Simulation summary

r2SCAN predicts that half-Heusler MgPtSb has a net magnetic moment per formula unit of 0.00 μB.